formula & symmetry & case & functional & remark & heat of solution with respect to the pure elemental solute [eV] \\
\hline
ZrAl3-type Pd$_{3}$Mn & - & dilute limit of Fe doping & r²SCAN & it replaces Mn; with a chemical potential of -1.28 eV for the replaced atom & -0.40 \\
ThSi2-type yttrium disilicide & - & dilute limit of Mg doping & r²SCAN & it replaces Si; with a chemical potential of 0.0 eV for the replaced atom & 0.24 \\
Ni$_{3}$Fe & #139 & dilute limit of Cu doping & r²SCAN & it replaces Ni; with a chemical potential of -0.05 eV for the replaced atom & 0.13 \\